Calculated properties

* NbAs (001) [I4<sub>1</sub>md]/ZrO<sub>2</sub> (001) [P4<sub>2</sub>/nmc] interface: r²SCAN+rVV10 with HSE06 band edges (remark: this method failed a lab check: a barrier's change between two metals on one substrate) hole barrier height 4.66 eV
* film of a-Si<sub>0.9</sub>Nd<sub>0.1</sub>O<sub>1.95</sub> on GaN: r²SCAN with hybrid band edges (remark: a learned potential made the glass; 4f levels left out) valence band offset (barrier for holes) 1.979 eV